Simulation summary

Compound; Symmetry; System; Method; Magnetic-ion share of the DMFT DOS at the gap edge where that share is smaller (0 if gapless or if a wide band sets the gap) [%]
MgFe2Ir4Al; P4/mmm; double counting: fixed, kelvin: 600; r2SCAN+DMFT at 600 K with a fixed double counting; 0.00